Simulation summary

formula  space group  functional  remark  result
lithium tetrahydroborate  P2₁3, no. 198  r2SCAN  -  volume of the unit cell (24 atoms) 192.7 Å³
Y₁₂Ni₆Pb  Im3̄, no. 204  r2SCAN  -  volume of the unit cell 927.6 Å³; number of formula units Z 2; volume per atom 24.41 Å³
ferric oxychloride  Pmmn, no. 59  r2SCAN  -  volume of the unit cell 101.0 Å³; number of formula units Z 2
Ba₂AgWO₆  I4/m, no. 87  r2SCAN  -  volume of the unit cell (20 atoms) 291.2 Å³
CaGe4S5  I4/mmm  vdW-DF-C09  -  volume of the unit cell (20 atoms) 409.3 Å³
CdSc₂O₄  P4̄2m, no. 111  PBEsol  -  volume of the unit cell 114.5 Å³; number of formula units Z 1; volume per atom 16.36 Å³
Ba3Mo2As4  Pnma  r2SCAN  -  volume of the unit cell 1039 Å³; number of formula units Z 4
SrAg5  P6/mmm  r2SCAN  -  volume of the unit cell (Z = 1) 130.0 Å³
CrRu₅Si₄  P4/mmm, no. 123  HSE06  not the ground state  volume of the unit cell (Z = 1) 124.5 Å³
Mn3Pt4Cu  P4/mmm  PBEsol  not the ground state  volume of the unit cell 112.1 Å³; number of atoms in the cell 8
Sc₄BAs₂  I4/mmm, no. 139  WC  -  volume of the unit cell (14 atoms) 267.1 Å³; volume per atom 19.08 Å³
half-Heusler ScPtSb  -  r2SCAN  -  volume of the unit cell (12 atoms) 256.7 Å³; volume per atom 21.39 Å³
HfTi₄N₅  I4/m, no. 87  PBEsol  -  volume of the unit cell 195.6 Å³; number of atoms in the cell 20
HfTiBS  P-3m1  MACE-MPA-0 (machine-learned potential)  -  volume of the unit cell 117.3 Å³; number of formula units Z 2; volume per atom 14.66 Å³
cubic Laves phase LaRu₂  -  r2SCANh  -  volume of the unit cell 459.4 Å³; number of formula units Z 8; volume per atom 19.14 Å³
Mn₃NiSiO₇  P6₃, no. 173  PBE+U  -  volume of the unit cell (Z = 2) 265.4 Å³
Sc₃Ni₉Ga₄  Pm3̄m, no. 221  PBE  -  volume of the unit cell 211.7 Å³; number of atoms in the cell 16
In₅P₃Sb₂  Imm2, no. 44  PET-OMAD-S (machine-learned potential)  -  volume of the unit cell (20 atoms) 573.7 Å³; volume per atom 28.69 Å³
Li₄Sr₃CaGa₃AlN₈  P1̄, no. 2  r2SCAN  -  volume of the unit cell 506.0 Å³; number of atoms in the cell 40
AlIn₃Sb₄  P4̄3m, no. 215  PBE  -  volume of the unit cell 278.6 Å³; number of formula units Z 1
Ba3RhC3N3  P63/m  PBEsol  -  volume of the unit cell 418.5 Å³; number of atoms in the cell 20
TaFeCo2  P4/mmm  r2SCAN  -  volume of the unit cell (4 atoms) 48.76 Å³; volume per atom 12.19 Å³
Co₄Ni₄IrCu₃  P3̄m1, no. 164  r2SCAN  -  volume of the unit cell (24 atoms) 268.8 Å³; volume per atom 11.20 Å³
CaSc2Ni  P4/mmm  BEEF-vdW  -  volume of the unit cell 94.80 Å³; number of formula units Z 1; volume per atom 23.70 Å³
La₄PtSi₂  I4̄2d, no. 122  r2SCAN  -  volume of the unit cell 796.9 Å³; number of formula units Z 4
dihafnium silicide  P6̄2m, no. 189  HSE06  -  volume of the unit cell 170.8 Å³; number of formula units Z 3; volume per atom 18.98 Å³
LiGaS2  Fdd2  PBEsol  -  volume of the unit cell (Z = 8) 643.0 Å³
SrMgPt2Ge2  P-3m1  r2SCAN  -  volume of the unit cell 120.4 Å³; number of atoms in the cell 6
titanium ditelluride  Pbcn, no. 60  LDA  -  volume of the unit cell 308.5 Å³; number of formula units Z 4
AlNi₂In  P6₃/mmc, no. 194  SevenNet-0 (machine-learned potential)  -  volume of the unit cell 117.0 Å³; number of formula units Z 2
PdGe7V16O48  P-1  r2SCAN+U  -  volume of the unit cell 733.0 Å³; number of formula units Z 1
MoNbV₂C₃  R3m, no. 160  HSE06  -  volume of the unit cell (hexagonal axes) 221.6 Å³; number of atoms in the cell 21